Calculated properties

r²SCAN predicts that HfZrMo2 in P4/mmm has a crystal density of 10.47 g/cm3, a mean NN distance of 2.874 angstrom, an a-axis lattice constant of 3.316 angstrom, a c lattice constant of 6.662 angstrom and a mean bond length between the Zr site and its 8 nearest neighbours of 2.873 angstrom.
r2SCAN+rVV10 with HSE06 band edges predicts that cubic K2SiF6(111) grown on orthorhombic K2SO4(100) has an E_v(K2SiF6) - E_v(K2SO4) of -3.25 eV and an E_c(K2SiF6) - E_c(K2SO4) of -0.627 eV.
r2SCAN+U+rVV10 gives NiTlNaCl6 in P-31c a net magnetic moment μ of 0.22 μB/atom.
r2SCAN+rVV10 with HSE06 band edges predicts that Mo(110)/rutile-type SiO2(100) has a Schottky barrier to the conduction band of 3.28 eV. When Mo on SiO2 (amorphous) is measured, the Schottky barrier for electrons is 3.4 eV (film, 300 K, photoelectric threshold, metal into oxide, internal photoemission).
r²SCAN predicts that RuAcSiH in P4/nmm has a λ at the reflectance dip of 700 nm and a R at the reflectance dip of 35 %.
GGA-PBEsol predicts that NdKSe2 in R-3m (remark: not the ground state) has a net magnetic moment μ of 0.75 μB/atom.
r2SCAN with HSE06 band edges predicts that the point defect Er_Zr in ordered Hf0.875Zr0.125O2 in P1 has a ZPL energy for electron capture by the 0 charge state of 5.10 eV, a Franck–Condon shift for electron capture at charge 0 of 1.09 eV, a ⟨ħω⟩ (e⁻ capture, initial q = 0) of 49 meV, a lower bound on the Huang–Rhys factor S for electron capture in charge state 0 of 22.2, a classical activation energy for non-radiative electron capture by a centre of charge 0 of 3.68 eV and a luminescence peak if a centre of charge 0 captures an electron radiatively of 4.01 eV.
optB86b-vdW gives Pd2FeTi in I4/mmm a V/N of 14.1 Å³/atom.
r2SCAN+rVV10 gives Ga2Sr3As4 in C2/c (calculated at 600 K) a lattice contribution to the thermal conductivity along a within one grain of size 100 nm of 0.79 W m-1 K-1, an intragrain lattice thermal conductivity along b for a grain size of 100 nm of 0.96 W m-1 K-1 and a κ_L ∥ c (within one 100 nm grain) of 0.73 W m-1 K-1.
r²SCAN predicts that Rh3TbB2 in P6/mmm has an electric field gradient V_zz at Rh of 6.43 ×10²¹ V/m², an asymmetry parameter of the electric field gradient at Rh of 0.75, an electric field gradient V_zz at B of -0.41 ×10²¹ V/m², an asymmetry parameter of the electric field gradient at B of 0.00, a magnitude of C_Q(B) of 0.401 MHz and a highest ν_NQR(B) of 0.200 MHz.
HSE06 + spin-orbit coupling predicts that BiGeTe3 in P-31m has an intrinsic Seebeck coefficient along the a axis at 300 K of -160 μV/K, an intrinsic Seebeck coefficient along the a axis at 600 K of -129 μV/K, an intrinsic Seebeck coefficient along the a axis at 900 K of -99 μV/K, a c-axis Seebeck coefficient α_c (undoped, T = 300 K) of 78 μV/K, a c-axis Seebeck coefficient α_c (undoped, T = 600 K) of 110 μV/K and a c-axis Seebeck coefficient α_c (undoped, T = 900 K) of 96 μV/K.
r²SCAN predicts that Zn4Ti3 in R-3 has an imaginary dielectric function ε_2 (interband only) at 0.5 eV of 57, an imaginary dielectric function ε_2 (interband only) at 0.75 eV of 38, an imaginary dielectric function ε_2 (interband only) at 1 eV of 28, an imaginary dielectric function ε_2 (interband only) at 1.25 eV of 28, an imaginary dielectric function ε_2 (interband only) at 1.5 eV of 28 and an imaginary dielectric function ε_2 (interband only) at 2 eV of 21.
r²SCAN gives ordered Sr0.5Ca0.5Zn2 in Imm2 a Bader volume averaged over Sr sites of 19.7 Å^3, a Bader volume averaged over Ca sites of 15.3 Å^3 and a Bader volume averaged over Zn sites of 24.3 Å^3.
r²SCAN predicts that the (010) surface plane of Mg4CuO5 in C2/m (Mg4CuO5-terminated, with Mg4CuO5 beneath) has a bulk CBM minus lowest unoccupied surface-state energy of 0.47 eV and a directionally averaged tensile surface stress of 4.6 N/m.
r²SCAN gives a sheet of Mo3S2Se4 in Cm (2 layers) a calculated lowest direct band-gap energy E_dir of 1.298 eV.
r2SCAN + spin-orbit coupling predicts that strontium niobium oxynitride (SrNbO2N) in Ima2 (remark: The undoped crystal's own electrons and holes change the coefficient by 10 μV/K or more up to 10¹⁹ per cm³ at 900 K, and the second set's often at heavier doping and lower temperature too. Those values hang on the gap, and on giving electrons and holes the same relaxation time. r2SCAN usually makes a gap too narrow. HSE06 gives these bands a gap of 1.37 eV) has a ratio of electrical conductivity to relaxation time at 600 K without doping of 0.0033 ×10¹⁸ per Ω m s and a ratio of electrical conductivity to relaxation time at 900 K without doping of 0.090 ×10¹⁸ per Ω m s.
r²SCAN predicts that AgScS2 in P3m1 has a C11 of 114 GPa, a C12 of 47.1 GPa, a C13 of 55.3 GPa, a C33 of 123 GPa, a C44 of 10.2 GPa and a C14 of 0.1 GPa.
r²SCAN predicts that Ru2FeScB2 in P-6m2 has a net magnetic moment μ of 0.00 μB/atom.
r²SCAN gives Al6NiSi2 in P-62m a mean imaginary part of the interband dielectric function from 800 to 2500 nm of 50.
r²SCAN predicts that Lu3LaS6 in P21/m has an energy above the convex hull of 0.0 meV/atom, an atomization energy per atom of 5.85 eV/atom and a crystal density of 6.20 g/cm3.
rVV10 gives Zn2SiGeSe6 in R3 a lowest optical-branch frequency at the BZ center (negative for an imaginary mode) of 59.90 cm⁻¹.
r²SCAN gives La3Pd4Ga2 in C2/m an unscreened free-electron (Drude) plasma energy of 3.17 eV, a minimum unscreened plasma energy over polarizations of 2.44 eV, an energy of the lowest-lying plasmon of 11.50 eV, a plasmonic figure of merit −ε′/ε″ at 633 nm of 0.43, a solar-weighted absorptance of an optically thick sample of 41 % and a visible light transmittance of a 10 nm film of 37 %.
rVV10 predicts that MoWTi2S2Se6 in Pmm2 (+2% (010) biaxial strain) has a lowest optical-branch frequency at the BZ center (negative for an imaginary mode) of 18.80 cm⁻¹.
r²SCAN predicts that PbKFr2F6 in Fm-3m has an effective mass of electrons of 5.80 m₀.
r²SCAN gives V in Fddd a Bader volume averaged over V sites of 13.4 Å^3.
r2SCAN+rVV10 predicts that Ca2BN in C2/m has a reflectivity at 450 nm of 32 %, a reflectivity at 550 nm of 41 %, a reflectivity at 633 nm of 45 % and a reflectivity at 650 nm of 45 %.
r2SCAN+rVV10 gives C13H9N3O2 in P21 a C46 of 0.3 GPa.
HSE06+D3(BJ) predicts that HfW2S2Se4 in P3m1 (remark: doubtful: it includes the strain energy of another functional's geometry) has an E_f of -0.85 eV/atom.
r²SCAN predicts that barium oxide (BaO) in P63/mmc has a vibrational free energy F_vib at T = 50 K of 30 meV/atom, a vibrational free energy F_vib at T = 100 K of 26 meV/atom, a vibrational free energy F_vib at T = 200 K of 5 meV/atom, a vibrational free energy F_vib at T = 298 K of -26 meV/atom, a vibrational free energy F_vib at T = 600 K of -166 meV/atom and a vibrational free energy F_vib at T = 1000 K of -409 meV/atom.
r²SCAN gives Al4CoFeY2 in Amm2 an orbital-resolved DOS at E_F for Y 4d (eV⁻¹ per Y atom) of 0.76, an orbital-resolved DOS at E_F for Fe 3d (eV⁻¹ per Fe atom) of 0.90, an orbital-resolved DOS at E_F for Co 3d (eV⁻¹ per Co atom) of 1.08 and an orbital-resolved DOS at E_F for Al 3p (eV⁻¹ per Al atom) of 0.38.
PBE0 predicts that the Lu_Hf-Ti_Hf associate in m-hafnia has a (+1/+2) level relative to the valence band maximum of 0.54 eV, a (0/+1) level relative to the valence band maximum of 0.69 eV, a (-1/0) level relative to the valence band maximum of 0.88 eV, a (-2/-1) level relative to the valence band maximum of 4.44 eV and a (-3/-2) level relative to the valence band maximum of 5.93 eV.
r²SCAN gives AlZnAuCu in F-43m an electronic DOS at the Fermi energy of 0.18 per eV per atom.